First-principles data

- tetragonal V₂Ba₂RbF₁₁ in I4/mmm: r2SCAN+U mean spins with what they induce (V) 2 μB